Simulation summary

| crystal | symmetry | theory | ΔE_f [eV atom⁻¹] |
|---|---|---|---|
| Li2Mn3F8 | P-1 | r²SCAN+U | -3.00 |
| cubic La-Th compound La3Th | Pm-3m | DFT (r2SCAN) | 0.06 |
| triclinic Be2(BH4)F3 | P-1 | r²SCAN+rVV10 | -1.62 |
| orthorhombic sodium strontium tin sulfide (Na2SrSnS4) | Fmm2 | r²SCAN+rVV10 | -1.36 |